Task: estimate the r²SCAN result for B₂O₃ in P3₂, trigonal.
Answer: static dielectric constant κ 6.4
Experimentally, B2O3 (amorphous) has a static permittivity of 3.2 (trace sodium oxide impurity).

Task: estimate the GGA-PBEsol result for BPS₂O₂ in C2, monoclinic.
Answer: static dielectric constant κ 7.2

Q: What does r2SCAN+D4 give for NbOCl₂ in C2, monoclinic?
A: The static dielectric constant κ is 11.7.

Task: estimate the r²SCAN result for KAlF₄ in P2₁/c, monoclinic.
Answer: static dielectric constant κ 9.9

Q: What does HSE give for CsClF₂ in P6₃/mmc, hexagonal?
A: The static dielectric constant κ is 7.0.

Task: estimate the GGA-PBEsol result for B₆O in R3̄m, rhombohedral (-0.8% [11̄00] uniaxial strain).
Answer: static dielectric constant κ 6.4

Q: What does r²SCAN give for ordered Ga₀.₅Al₁.₅O₃ in Pna2₁, orthorhombic?
A: The static dielectric constant κ is 11.2.

Task: estimate the r²SCAN result for K₂C₂O₄ in Cmmm, orthorhombic.
Answer: static dielectric constant κ 5.5

Q: What does r2SCAN+rVV10 give for Rb₂SbCl₅ in I4mm, tetragonal?
A: The static dielectric constant κ is 6.8.

Task: estimate the GGA-PBE result for tetragonal PbTiO₃.
Answer: static dielectric constant κ 32.9
As measured, it has a static permittivity of 200 (tetragonal perovskite, 298 K).

Task: estimate the LDA result for K₂Bi₂SnS₆ in P3̄1m, trigonal.
Answer: static dielectric constant κ 22.7

Q: What does r2SCAN+D4 give for ZrCl₄ in Imma, orthorhombic?
A: The static dielectric constant κ is 12.5.